formula; space group; system; theory; surface formation energy [J m-2]
Cs16SF15; Fm-3m, no. 225; (110) slab; r2SCAN; 0.13
Ho16Ga31Sb; Cm; (11-2) surface; r2SCAN; 1.08
La7YGa8O24; R32; (21-31) surface; r2SCAN; 1.28
ZrPo3; P21/m, no. 11; (001) slab; r²SCAN+D4; 0.15